Calculated properties

formula	space group	method	formation enthalpy [eV atom⁻¹]
Cu₂TeBr₆	R3̄	MACE-MPA-0+D3(BJ) (machine-learned potential)	-0.6
Bi₂La₅O₁₂	C2/m	DFT (r2SCAN)	-2.8